1. LaMgCuSi2 (space group I-4m2): r2SCAN electric field gradient Vzz at Si 2.97 ×10²¹ V/m², (Vxx − Vyy)/Vzz at the Si site 0.99
2. K₅HF₄ (space group C2/m): r2SCAN electric field gradient Vzz at H -0.013 ×10²¹ V/m², (Vxx − Vyy)/Vzz at the H site 0.39, absolute value of the nuclear quadrupole coupling constant of hydrogen 0.0009 MHz, highest-frequency H NQR line 0.0008 MHz